Calculated properties

formula; symmetry; method; remark; result
CuRuCoNi; F-43m; PET-OMat-S (machine-learned potential); -; cell volume (Z = 4) 192.7 Å³
TaNbRu2Sb2; P-4m2; DFT-LDA; -; "unit-cell volume 112.7 Å³; number of formula units Z 1; volume per atom 18.79 Å³"
Mo2ReS4SeTe; Cm; rVV10; -; "conventional cell volume 363.8 Å³; number of atoms in the cell 18; volume per atom 20.21 Å³"
PbSnSi2Ge4; I-4; GFN1-xTB (tight binding); -; "cell volume 417.3 Å³; number of formula units Z 2; volume per atom 26.08 Å³"
ReVSe4; Cm; r²SCAN+rVV10; -; volume of the unit cell (Z = 2) 244.7 Å³
InCs2I5; P4/mmm; r2SCAN meta-GGA; -; unit-cell volume (8 atoms) 415.3 Å³
Si2GeC; P-4m2; PET-OMat-S (machine-learned potential); -; "unit cell volume (Z = 1) 61.38 Å³; volume per atom 15.34 Å³"
lanthanum(III) telluride (La2Te3); Fddd; r²SCAN+rVV10; -; "cell volume V (Z = 16) 3275 Å³; volume per atom 40.94 Å³"
NaFrH2; P4/nmm; PET-MAD-S 1.6 (machine-learned potential); -; "unit cell volume 192.2 Å³; number of formula units Z 2; volume per atom 24.02 Å³"
C15 Ir2Y; -; PET-OMATPES (a learned potential that was trained on r²SCAN), at its own relaxed structure and not DFT's; -; "unit cell volume 429.8 Å³; number of formula units Z 8"
Ti2HfC3; P-3m1; r2SCAN meta-GGA; -; "unit-cell volume 65.64 Å³; number of atoms in the cell 6"
carbon dioxide (CO2); Pa-3; HSE06+D3; doubtful: two programs disagree under rVV10; unit-cell volume (12 atoms) 183.5 Å³
CoPrSi; P4/nmm; r2SCAN meta-GGA; -; "volume of the conventional unit cell (Z = 2) 117.0 Å³; volume per atom 19.50 Å³"
Sb3GaS4Te2; Cm; r2SCAN meta-GGA; -; conventional cell volume (20 atoms) 681.5 Å³
Cu2SrSiS4; P-421m; r2SCAN meta-GGA; -; cell volume (16 atoms) 333.9 Å³
fluorite-type PtSn2; Fm-3m; PET-MAD-S 1.6 (machine-learned potential); -; unit-cell volume (12 atoms) 272.0 Å³
Te2IBr; C2/m; HSE06+D3; -; "unit cell volume 554.9 Å³; number of formula units Z 4"
Tl2CuScBr6; Fm-3m; r2SCAN meta-GGA; -; "unit cell volume 1171 Å³; number of formula units Z 4"
Sc2NbN3; P-3m1; r2SCAN meta-GGA; -; "volume of the unit cell 66.12 Å³; number of atoms in the cell 6; volume per atom 11.02 Å³"
Sr2InVS6; Pmm2; PET-OMat-S (machine-learned potential); -; unit-cell volume (Z = 1) 252.0 Å³
kotulskite (palladium monotelluride); -; SevenNet-0 (machine-learned potential); -; "unit-cell volume 88.97 Å³; number of formula units Z 2"
orthorhombic perovskite calcium zirconium sulfide; -; r2SCAN meta-GGA; -; "unit cell volume 445.2 Å³; number of atoms in the cell 20; volume per atom 22.26 Å³"
SnTiSb; Fddd; r2SCAN meta-GGA; -; "conventional cell volume (48 atoms) 1047 Å³; volume per atom 21.82 Å³"
Ba2SeTe; P4/nmm; HSE06 hybrid DFT; -; "conventional cell volume 371.2 Å³; number of formula units Z 2"
Rb3LiV2O7; C2221; PBE+U; -; "volume of the conventional unit cell 956.3 Å³; number of formula units Z 4"
MoWTaSi6; I4mm; DFT (PBEsol); -; "volume of the conventional unit cell 245.8 Å³; number of atoms in the cell 18"
Y2TeH4; R-3m; DFT-LDA; -; "volume of the unit cell (hexagonal axes) 272.9 Å³; number of formula units Z 3"
Sn2SiGeS8; Imm2; MACE-MPA-0 (machine-learned potential); -; "cell volume 527.0 Å³; number of atoms in the cell 24"
GaAlP2; P-4m2; r²SCAN+rVV10; -; "conventional cell volume 81.16 Å³; number of formula units Z 1"
AlMg2CuSe4; I-42m; r2SCAN meta-GGA; -; "unit-cell volume 382.2 Å³; number of formula units Z 2"
AuRb3H5; I4/mcm; r2SCAN meta-GGA; -; "cell volume 748.8 Å³; number of atoms in the cell 36; volume per atom 20.80 Å³"
Bi2Ge3O9; P63/m; r2SCAN meta-GGA; -; "conventional cell volume 420.6 Å³; number of formula units Z 2; volume per atom 15.02 Å³"